{"compound": "NaNSiO", "space_group": "R3m", "method": "r2SCAN", "remark": "doubtful: the gap is so narrow that the bands may be inverted", "directional harmonic mean hole mass ⟨1/mh*⟩⁻¹ [m₀]": 1.066}
{"compound": "Sb2Se3", "space_group": "Pnma", "system": "sheet, 1 layer", "method": "PET-OMAD-S+D3(BJ) (machine-learned potential)", "cleaving energy [J/m²]": 0.90}